Simulation summary

Formula; Symmetry; Theory; Remark; Magnetic moment [μB/formula unit]
Sr(OH)2·2H2O; Cm; r2SCAN+rVV10; -; 0.00
Fe8CoNi; P3m1; rMS-RPBEl; another spin order may be lower; 23.88
FeV2Si2; P4/mbm; PBEsol; other calculations of this phase find no net moment; 1.32
BaAg2GeS4; P3121; r2SCAN; -; 0.00
LaZn9Al2; I41/amd; LDA; -; 0.00
Tl2GaGe2Si2BO12; I-4; r2SCAN; -; 0.00
Ba15EuSc16O40; Pm; r2SCAN; the magnetic order is undecided; 7.00
Tl2CdBr2Cl2; I4/mmm; r2SCAN+rVV10; -; 0.00
CdSnO3; Pnma; HSEsol; -; 0.00
Cs2HgAlBr6; Fm-3m; r2SCAN+rVV10; -; 0.00
Sc4Se3S; Pm-3m; r2SCAN; -; 0.00
Pt7In3; C2/m; r2SCAN; -; 0.00